Crystal	Symmetry	Method	Remark	Result
delta-titanium(II) hydride	-	r2SCAN	-	unit cell volume 85.73 Å³; number of atoms in the cell 12; volume per atom 7.144 Å³
TlScSe2	R-3m	r²SCAN+rVV10	-	unit cell volume (hexagonal axes, 12 atoms) 308.4 Å³; volume per atom 25.70 Å³
ZrSrO₂Se	P4mm, #99	PBEsol	-	unit cell volume (5 atoms) 95.08 Å³
SnGaRbTe₃	Cmcm, #63	r²SCAN+rVV10	-	unit cell volume 835.9 Å³; number of formula units Z 4
Mg₂SrBa	P4/mmm, #123	MS0	-	unit cell volume 156.4 Å³; number of formula units Z 1
monoclinic hafnium molybdate	C2/c, #15	HSE06	-	unit cell volume 572.0 Å³; number of formula units Z 4; volume per atom 13.00 Å³
rutile niobium(IV) oxide	P4₂/mnm, #136	PBE	-	unit cell volume (6 atoms) 72.00 Å³
CsBrCl	I4/mmm, #139	r2SCAN	-	unit cell volume 503.0 Å³; number of atoms in the cell 12
Ta3NbV2N6	P-6	r2SCAN	-	unit cell volume 128.1 Å³; number of formula units Z 1
Mn3Al3SiGe2	Amm2	r2SCAN	-	unit cell volume (Z = 4) 448.4 Å³; volume per atom 12.45 Å³
ScIr2Si2	I4/mmm	r2SCAN	-	unit cell volume 156.1 Å³; number of atoms in the cell 10; volume per atom 15.61 Å³
Al₂LiB₄	Immm, #71	r2SCAN	-	unit cell volume (Z = 2) 129.9 Å³; volume per atom 9.280 Å³
La4PS3	I4/mmm	r2SCAN	-	unit cell volume 417.6 Å³; number of atoms in the cell 16
HgSbSe	R3̄m, #166	r²SCAN+rVV10	-	unit cell volume (hexagonal axes, 18 atoms) 568.4 Å³
Ta2W3CN4	P-6m2	BEEF-vdW	-	unit cell volume 107.6 Å³; number of formula units Z 1; volume per atom 10.76 Å³
BeSrAsH	P3m1, #156	PBEsol	-	unit cell volume (Z = 1) 63.07 Å³
CuAgSc₂Cl₈	P4̄, #81	PBEsol	-	unit cell volume (12 atoms) 330.7 Å³
SiTe (silicon monotelluride)	C2, #5	r²SCAN+D3(BJ)	-	unit cell volume (8 atoms) 246.3 Å³
TaSbAs	P4/nmm, #129	r2SCAN	-	unit cell volume (Z = 2) 119.2 Å³
Au₂Tl₂Se₃S	Amm2, #38	r2SCAN	-	unit cell volume 434.2 Å³; number of formula units Z 2
HgMgSe₂	R3m, #160	LDA	-	unit cell volume (hexagonal axes) 321.0 Å³; number of atoms in the cell 12
Hf3Zr3TaOs2	I4mm	r2SCAN	-	unit cell volume 356.4 Å³; number of formula units Z 2
CuMn₅Pt₆	C2/m, #12	r2SCAN	not the ground state	unit cell volume 358.5 Å³; number of atoms in the cell 24; volume per atom 14.94 Å³
SrRhSi6	P4/mmm	PET-MAD-S 1.6 (machine-learned potential)	-	unit cell volume 136.8 Å³; number of atoms in the cell 8; volume per atom 17.09 Å³